Simulation summary

1. strontium calcium lead telluride (Sr2CaPbTe4) [P2/m, no. 10], under uniaxial strain of +0.5% in the [001] direction: HSE lowest Γ-point phonon frequency excluding acoustic modes (imaginary reported as negative) 41.05 cm⁻¹
2. sodium silver gold sulfide (Na3Ag2AuS3) [Cmcm, no. 63]: r²SCANh high-frequency dielectric constant ε_∞ 3.83, frequency of the softest optical mode at the Brillouin-zone center 25 cm⁻¹, wavenumber of the highest vibrational mode at the Brillouin zone center with TO–LO splitting 358 cm⁻¹
3. uranium neptunium chloride (UNpCl6) [R-3, no. 148]: r²SCAN+U shifted to the HSE06 gap long-wavelength refractive index 1.81, high-frequency dielectric constant ε_∞ 3.27, refractive index at a wavelength of 589 nm 1.87, Δn(λ → ∞) 0.043, optical birefringence at 589 nm 0.063, photon energy hν at the 1 per micron onset of direct absorption 2.75 eV
4. hafnium zinc phosphide (Hf4ZnP) [I422, no. 97]: r²SCAN ρλ figure of merit along the worst transport axis 17.5 ×10⁻¹⁶ Ω m²
5. RhPd14Pt intermetallic [Amm2, no. 38]: r²SCAN + spin-orbit coupling orbital magnetic moment of rhodium with spins along the a axis 0.091 Bohr magnetons, orbital magnetic moment of platinum with spins along the a axis 0.166 Bohr magnetons, Rh orbital magnetic moment (spin quantization axis along c) 0.084 Bohr magnetons, Pt orbital magnetic moment (spin quantization axis along c) 0.184 Bohr magnetons
6. BiBO3 [P21/c, no. 14]: r²SCAN largest ω_LO among the polar modes 1355 cm⁻¹
7. blödite-type Na2Co(SO4)2·4H2O: r²SCAN+U formation energy relative to the convex hull 0.0 meV per atom, crystal density 2.50 g/cm³
8. TaOI2 [C2/m, no. 12]: r²SCAN+rVV10 shear elastic modulus 29.3 GPa, E 71.8 GPa, Poisson's ratio (μ) 0.23, crystal density 6.97 g/cm³, bulk modulus (K) 26.0 GPa, universal anisotropy factor A_U 8.1
9. Gd4Si2O7S3 [I41/amd, no. 141]: r²SCAN formation energy relative to the convex hull 0.0 meV per atom, E_coh per atom 6.52 eV atom⁻¹, crystal density 6.19 g/cm³; vs experiment: density 6.21 g/cm³ (calculated from X-ray cell)
10. TaS2 [R-3m], +6.75% shear strain between [11-20] and [1-100]: rev-vdW-DF2 lowest Γ-point phonon frequency excluding acoustic modes (imaginary reported as negative) 215.4 cm⁻¹
11. molybdenum oxide (MoO3) [Pna21, no. 33], molybdenum-site vanadium: r²SCAN with HSE06 band edges number of unpaired electrons (q = +2) 1, number of unpaired electrons (q = +1) 0.00, number of unpaired electrons (q = -1) 0.00
12. MgAlO(PO4) [P21/c, no. 14], 300 K: r²SCAN κ_L along a in a single 100 nm grain 5.1 W/m·K, lattice thermal conductivity along the b axis within a single 100 nm grain 4.9 W/m·K, c-axis lattice thermal conductivity of a single 100 nm grain 5.0 W/m·K
13. Nb6Mo5Pt intermetallic [C2/m, no. 12], neutral molybdenum antisite on the niobium site (next to 6 Mo, 6 Nb and 2 Pt), 24-atom supercell, referenced to the pure elements: GGA-PBEsol ΔE_f 0.50 eV
14. YPdPtAu [Pmmm]: r²SCAN N(E_F) 0.17 per eV per atom
15. ordered Mg2Ge0.5Si0.5 [P4/mmm, no. 123]: HSE06 + spin-orbit coupling Seebeck coefficient at zero doping and 300 K with 1/τ(E) ∝ DOS(E) -611 uV/K, Seebeck coefficient at zero doping and 600 K with 1/τ(E) ∝ DOS(E) -308 uV/K, Seebeck coefficient at zero doping and 900 K with 1/τ(E) ∝ DOS(E) -202 uV/K
16. copper zinc antimonide (CuZnSb2) [Amm2, no. 38]: r²SCAN free-carrier plasma energy without interband screening 6.87 eV, minimum unscreened plasma energy over polarizations 2.12 eV, position of the lowest plasmon resonance 14.51 eV, LSPR quality factor −ε′/ε″ (λ = 633 nm) 0.49, solar absorptance at zero transmittance 36 %
17. Ni(110) on top of Cu2O(110): r²SCAN+rVV10 with HSE06 band edges (remark: this method failed a lab check: a barrier's change between two metals on one substrate) n-SBH 0.88 eV, p-SBH 1.08 eV
18. antiperovskite Lu3InN: r²SCAN crystal density 10.75 g/cm³, energy above the lowest-energy combination of other phases -67 meV per atom, E_coh per atom 5.18 eV atom⁻¹, D(E_F) 0.37 per eV per atom
19. Sm2B4O9 [P-1, no. 2]: r²SCAN (remark: 4f levels left out) formation energy relative to the convex hull 4 meV per atom, crystal density 5.63 g/cm³
20. strontium cerium oxide (Sr2CeO4) [Pbam, no. 55], conduction electrons: HSE06 + spin-orbit coupling (remark: The electrons are so heavy that they may hop rather than move in bands, which the calculation assumes) peak thermoelectric power factor per relaxation time at 300 K 9.4 ×10¹⁰ W/(m K² s), peak thermoelectric power factor per relaxation time at 600 K 9.2 ×10¹⁰ W/(m K² s), peak thermoelectric power factor per relaxation time at 900 K 7.7 ×10¹⁰ W/(m K² s)
21. FeP2(001) on an AgCoO2(0001) substrate: r²SCAN+rVV10 with HSE06 band edges VBO (FeP2 relative to AgCoO2) 0.45 eV, CBO (FeP2 relative to AgCoO2) -0.73 eV
22. MgAl2GeO6 [P21/c, no. 14]: r²SCAN crystal density 4.08 g/cm³, energy above the lowest-energy combination of other phases 33 meV per atom, E_coh per atom 5.78 eV atom⁻¹
23. thallium copper neptunium telluride (TlCuNpTe3) [Cmcm, no. 63]: r²SCAN+rVV10 occupation n_6s per Tl atom 1.9, centroid of the occupied Tl 6s PDOS (E_VBM = 0) -4.75 eV, occupation n_6p per Tl atom 1.1, occupation n_3d per Cu atom 9.8, centroid of the occupied Cu 3d PDOS (E_VBM = 0) -2.14 eV, occupation n_6d per Np atom 2.5
24. lithium platinum oxide (Li4Pt3O8) [R-3m, no. 166]: r²SCAN formation energy relative to the convex hull 40 meV per atom, E_coh per atom 4.36 eV atom⁻¹, crystal density 7.76 g/cm³, formation energy E_f calculated with spin–orbit coupling (SOC) -1.304 eV atom⁻¹